Simulation summary

compound & space group & method & result \\
\hline
AmMoN3 & C2/c & DFT (r2SCAN) & energy above hull 0.0 meV/atom; cohesive energy 5.33 eV/atom; states at Fermi level 0.39 per eV per atom; unenhanced Sommerfeld coefficient 4.65 mJ/(mol K²); density 8.32 g/cm³; formation energy with spin-orbit coupling -0.906 eV/atom \\
La6RhPd5 & Immm & DFT (r2SCAN) & energy above hull 78 meV/atom; cohesive energy 4.89 eV/atom; states at Fermi level 0.71 per eV per atom; unenhanced Sommerfeld coefficient 20.0 mJ/(mol K²); density 8.34 g/cm³ \\
Sr2PtZn3 & Fmmm & DFT (r2SCAN) & energy above hull 23 meV/atom; cohesive energy 2.77 eV/atom; states at Fermi level 0.45 per eV per atom; unenhanced Sommerfeld coefficient 6.42 mJ/(mol K²); density 6.49 g/cm³; formation energy with spin-orbit coupling -0.477 eV/atom \\
Rh3ZnIn2 & P4/mmm & DFT (r2SCAN) & energy above hull 0.0 meV/atom; cohesive energy 4.28 eV/atom; states at Fermi level 0.23 per eV per atom; unenhanced Sommerfeld coefficient 3.30 mJ/(mol K²); density 10.87 g/cm³ \\
Hf6CrGa2 & P-62m & DFT (r2SCAN) & energy above hull 70 meV/atom; cohesive energy 5.50 eV/atom; states at Fermi level 0.65 per eV per atom; unenhanced Sommerfeld coefficient 13.68 mJ/(mol K²); density 11.84 g/cm³; formation energy with spin-orbit coupling -0.243 eV/atom \\
Ba6Pt2CuBr3 & C2/m & r2SCAN+rVV10 & energy above hull 35 meV/atom; cohesive energy 4.11 eV/atom; states at Fermi level 0.70 per eV per atom; unenhanced Sommerfeld coefficient 19.9 mJ/(mol K²); density 5.87 g/cm³; formation energy with spin-orbit coupling -1.241 eV/atom \\
RuAsO4 & I4_1md & DFT (r2SCAN) & energy above hull 40 meV/atom; cohesive energy 4.60 eV/atom; states at Fermi level 0.09 per eV per atom; unenhanced Sommerfeld coefficient 1.26 mJ/(mol K²); density 6.58 g/cm³ \\
Zr10Si7 & P-31m & DFT (r2SCAN) & energy above hull 77 meV/atom; cohesive energy 6.13 eV/atom; states at Fermi level 0.43 per eV per atom; unenhanced Sommerfeld coefficient 17.2 mJ/(mol K²); density 5.72 g/cm³ \\
NaCdZn2F8 & I-4 & DFT (r2SCAN) & energy above hull 72 meV/atom; cohesive energy 3.37 eV/atom; states at Fermi level 0.71 per eV per atom; unenhanced Sommerfeld coefficient 20.3 mJ/(mol K²); density 4.69 g/cm³ \\
Cu5PuBr12 & C2/m & r2SCAN+rVV10 & energy above hull 36 meV/atom; cohesive energy 3.06 eV/atom; states at Fermi level 0.45 per eV per atom; unenhanced Sommerfeld coefficient 19.1 mJ/(mol K²); density 5.40 g/cm³; formation energy with spin-orbit coupling -0.715 eV/atom \\
RuCuZn6 & Cmmm & DFT (r2SCAN) & energy above hull 67 meV/atom; cohesive energy 2.46 eV/atom; states at Fermi level 0.38 per eV per atom; unenhanced Sommerfeld coefficient 7.20 mJ/(mol K²); density 8.62 g/cm³ \\
In5Ga2Bi2 & Cmce & r2SCAN+rVV10 & energy above hull 70 meV/atom; cohesive energy 2.66 eV/atom; states at Fermi level 0.46 per eV per atom; unenhanced Sommerfeld coefficient 9.90 mJ/(mol K²); density 8.03 g/cm³; formation energy with spin-orbit coupling 0.046 eV/atom \\